orthorhombic SeOCl2 [No. 29] by rev-vdW-DF2 => volume of the unit cell 363.5 Å³, number of atoms in the cell 16, volume per atom 22.72 Å³
tetragonal intermetallic In5TlBi6 [No. 115] by PET-MAD-S 1.6 (machine-learned potential) => volume of the unit cell 369.3 Å³, number of atoms in the cell 12
orthorhombic AgCrVO4 (silver chromium vanadium oxide) [No. 51] by r2SCAN+U => volume of the unit cell 164.8 Å³, number of formula units Z 2, volume per atom 11.77 Å³
tetragonal Mn2Pd9Sb (manganese palladium antimonide) [No. 123] by r2SCAN => volume of the unit cell (Z = 1) 183.6 Å³
rhombohedral Cs3WO3F3 [No. 146] by CHGNet 0.3.0 (machine-learned potential) => volume of the unit cell (hexagonal axes, 30 atoms) 683.5 Å³, volume per atom 22.78 Å³
NaRuFeP2 [I-4m2] by r2SCAN => volume of the unit cell 145.3 Å³, number of formula units Z 2
fcc Ag by PBE => volume of the unit cell (4 atoms) 71.29 Å³, volume per atom 17.82 Å³
monoclinic Cu7AgO4 (copper silver oxide) [No. 12] by HSEsol => volume of the unit cell 331.5 Å³, number of atoms in the cell 24, volume per atom 13.81 Å³
TlNaCl2 [P4/mmm] by PBEsol => volume of the unit cell 94.77 Å³, number of atoms in the cell 4
orthorhombic Ca2HFBrCl [No. 24] by rVV10 => volume of the unit cell 448.0 Å³, number of atoms in the cell 24
orthorhombic As2P2S [No. 63] by r2SCAN => volume of the unit cell 528.2 Å³, number of atoms in the cell 20
Hg3In2As4Se12 [P-42c] by r2SCAN+rVV10 => volume of the unit cell 1297 Å³, number of atoms in the cell 42